Crystal, Space group, Functional, Result
KCuHfSe3, "Cmcm, orthorhombic", r2SCAN+rVV10, volume of the unit cell (Z = 4) 561.6 Å³
Magnéli phase V8O15, -, r2SCAN+U, cell volume 462.3 Å³; number of atoms in the cell 46